Simulation summary

* A15 Nb3Al in Pm-3n: PBE+D3 conventional cell volume 135.2 Å³, number of atoms in the cell 8
* orthorhombic NiGeWO₆ in Pbcn: r²SCAN+U conventional cell volume 361.8 Å³, number of formula units Z 4, volume per atom 10.05 Å³
* rhombohedral COSe in R3m: MACE-MPA-0+D3(BJ) (machine-learned potential) conventional cell volume (hexagonal axes, 9 atoms) 228.1 Å³
* monoclinic CuRuTaO₆ in Pc: r²SCAN+U conventional cell volume (18 atoms) 198.4 Å³